First-principles data

Formula & Space group & Theory & Result \\
\hline
SrAg$_{2}$GaS$_{4}$ & I$\bar{4}$2m & r2SCAN meta-GGA & unit cell volume (16 atoms) 348.2 Å³ \\
Ti$_{8}$Ta$_{4}$Co$_{3}$Ni & I4/mmm & EAM (force field) & unit cell volume (32 atoms) 515.5 Å³ \\
Ge$_{3}$Si$_{5}$ & I$\bar{4}$2m & GFN1-xTB (tight binding) & unit cell volume 365.3 Å³; number of formula units Z 2 \\
Rb3K3Cd6AsP5 & P31m & HSE06 hybrid DFT & unit cell volume (Z = 1) 534.3 Å³; volume per atom 29.69 Å³ \\
InBiSe$_{2}$ & C2/c & r2SCAN meta-GGA & volume of the conventional unit cell 457.0 Å³; number of atoms in the cell 16; volume per atom 28.56 Å³ \\
CaThTa$_{2}$O$_{8}$ & C2 & DFT (PBEsol) & volume of the unit cell (Z = 2) 306.0 Å³; volume per atom 12.75 Å³ \\
Si$_{9}$C & R3m & DFT (PBEsol) & volume of the unit cell (hexagonal axes) 542.0 Å³; number of atoms in the cell 30; volume per atom 18.07 Å³ \\
CsNaSn & P-3m1 & rev-vdW-DF2 & unit cell volume 304.3 Å³; number of atoms in the cell 6 \\
B2 TiPd & Pm$\bar{3}$m & r2SCAN-L & volume of the unit cell 31.75 Å³; number of formula units Z 1 \\
Mn$_{3}$AlAs$_{3}$ & Cm & r2SCAN+rVV10 & unit-cell volume (Z = 2) 298.5 Å³ \\
CdMg$_{6}$S$_{7}$ & R3m & HISS & conventional cell volume (hexagonal axes, Z = 3) 961.0 Å³ \\
Si$_{2}$CGe & Pmn2$_{1}$ & PET-OMat-S (machine-learned potential) & unit cell volume 120.5 Å³; number of atoms in the cell 8; volume per atom 15.06 Å³ \\
CdAlSbSe & R3m & r2SCAN meta-GGA & unit-cell volume (hexagonal axes, 12 atoms) 348.1 Å³ \\
InAlSb$_{2}$ & R3m & vdW-DF & unit-cell volume (hexagonal axes) 421.2 Å³; number of formula units Z 3; volume per atom 35.10 Å³ \\
Li$_{2}$Ni$_{3}$O$_{5}$ & C2/m & r2SCAN+U & volume of the conventional unit cell (20 atoms) 168.4 Å³; volume per atom 8.420 Å³ \\
MgZn$_{2}$Se$_{3}$ & P3m1 & rSCAN & volume of the unit cell (6 atoms) 142.8 Å³; volume per atom 23.79 Å³ \\
GeZnO$_{2}$ & Cmmm & r2SCAN meta-GGA & unit cell volume (Z = 4) 239.6 Å³; volume per atom 14.97 Å³ \\
La2Au3Al4Si & P-4m2 & r2SCAN meta-GGA & volume of the unit cell (10 atoms) 204.6 Å³ \\
Cs$_{3}$GaPb$_{4}$ & Cmcm & r2SCAN meta-GGA & unit cell volume (32 atoms) 1582 Å³ \\
MgCd3O4 & P3m1 & DFT (PBEsol) & volume of the unit cell (8 atoms) 121.8 Å³; volume per atom 15.22 Å³ \\
Hf2ZrTiO8 & C222 & DFT (PBE) & volume of the conventional unit cell 327.5 Å³; number of formula units Z 2 \\
Cs$_{2}$NSe$_{6}$ & P$\bar{1}$ & r2SCAN meta-GGA & unit cell volume (18 atoms) 656.6 Å³ \\
PrRhTe & I41md & r2SCAN meta-GGA & cell volume 293.5 Å³; number of formula units Z 4; volume per atom 24.46 Å³ \\
MgBeGe$_{2}$P$_{4}$ & I$\bar{4}$ & r2SCANh & volume of the unit cell (16 atoms) 313.9 Å³ \\
CSi$_{4}$ & Imma & PET-OMat-S (machine-learned potential) & unit cell volume 318.9 Å³; number of atoms in the cell 20 \\
ScWO$_{4}$F & C2/c & r2SCAN meta-GGA & unit cell volume 447.4 Å³; number of formula units Z 4; volume per atom 15.98 Å³ \\
PbAs$_{2}$O$_{6}$ & P$\bar{3}$1m & MACE-MPA-0 (machine-learned potential) & cell volume 120.0 Å³; number of formula units Z 1 \\
SrLa$_{2}$Pt$_{3}$Bi$_{4}$ & I$\bar{4}$2d & DFT (PBE) & unit cell volume 1099 Å³; number of formula units Z 4 \\
rock-salt germanium(II) telluride & - & SG4 & unit-cell volume 202.2 Å³; number of atoms in the cell 8; volume per atom 25.28 Å³ \\
δ-hafnium(III) nitride & - & r2SCAN meta-GGA & unit cell volume (8 atoms) 92.64 Å³ \\
Ti$_{4}$InGa & C2/m & DFT (PBEsol) & cell volume 200.9 Å³; number of atoms in the cell 12 \\
MnP-type palladium monosilicide & Pnma & DFT (PBE) & volume of the conventional unit cell 120.6 Å³; number of atoms in the cell 8 \\